First-principles data

- La₃Pd₂Sn₄ [C2/m]: r²SCAN average imaginary part of the interband relative permittivity (800–2500 nm) 26
- AlInSr [C2/m]: r²SCAN average imaginary part of the interband relative permittivity (800–2500 nm) 26
- CuIr₂MgSc₄ [R3̄m]: r²SCAN average imaginary part of the interband relative permittivity (800–2500 nm) 29
- HfIr [Cmcm]: r²SCAN average imaginary part of the interband relative permittivity (800–2500 nm) 28
- Co₃Hf₂Ru [R3̄m]: r²SCAN average imaginary part of the interband relative permittivity (800–2500 nm) 49
- GeVY [P4/nmm]: r²SCAN average imaginary part of the interband relative permittivity (800–2500 nm) 20
- InLa [Cmcm]: r²SCAN average imaginary part of the interband relative permittivity (800–2500 nm) 26
- CoPtSi₄Y₂ [Amm2]: r²SCAN average imaginary part of the interband relative permittivity (800–2500 nm) 26
- Mo₆V [R3̄m]: r²SCAN average imaginary part of the interband relative permittivity (800–2500 nm) 29
- AuCu₂Ti₂ [P4/mbm]: r²SCAN average imaginary part of the interband relative permittivity (800–2500 nm) 27
- In₂Pd₂Ti₃ [R3̄m]: r²SCAN average imaginary part of the interband relative permittivity (800–2500 nm) 31
- TaSb3S8 [R-3m]: r2SCAN+rVV10 average imaginary part of the interband relative permittivity (800–2500 nm) 7.5